Within SG4, V2MoSi (space group Ama2) is found to have a cell volume V (16 atoms) of 211.0 Å³. Within LDA, antiperovskite Sr3NSb (space group Pm-3m) is found to have a unit cell volume of 130.4 Å³, a number of atoms in the cell of 5 and a volume per atom of 26.07 Å³. HgZn3SeSTe2 (space group #8) was studied in LDA, where its unit cell volume equals 407.0 Å³ and its number of formula units Z equals 2. ZrCrN2 (space group #123) was studied in PBEsol, where its unit cell volume (Z = 1) equals 42.19 Å³. Within PET-OMat-S (machine-learned potential), MgIn2Cl4 (space group C2/m) is found to have a cell volume V of 410.1 Å³ and a number of formula units Z of 2. rutile RuO2 was studied in MACE-MPA-0 (machine-learned potential), where its unit cell volume (Z = 2) equals 65.83 Å³. W3Mo3Al2 (space group #155) was studied in r2SCAN, where its cell volume (hexagonal axes) equals 365.6 Å³ and its number of formula units Z equals 3. La2Os2I (space group #194) was studied in r²SCAN+rVV10, where its unit-cell volume equals 286.7 Å³, its number of formula units Z equals 2 and its volume per atom equals 28.67 Å³. Within r2SCAN, Tl2Ba(CO3)2 (space group #166) is found to have a unit cell volume (hexagonal axes) of 566.9 Å³, a number of atoms in the cell of 33 and a volume per atom of 17.18 Å³. Co2TaN3 (space group #36) was studied in r2SCAN, where its unit cell volume (Z = 4) equals 287.0 Å³ and its volume per atom equals 11.96 Å³. InGa6P7 (space group I-4m2) was studied in r2SCAN, where its volume of the unit cell equals 587.6 Å³ and its number of formula units Z equals 2. Zn2SSe (space group R3m) was studied in PBEsol+D3(BJ), where its cell volume (hexagonal axes) equals 249.2 Å³, its number of formula units Z equals 3 and its volume per atom equals 20.77 Å³.